DFT results

Compound & Symmetry & Theory & Remark & Energy relative to the I-4m2 order [meV/atom] \\
\hline
SrFeRhAs2 & C2 & vdW-DF-cx & doubtful: it includes the strain energy of another functional's geometry & -28.71 \\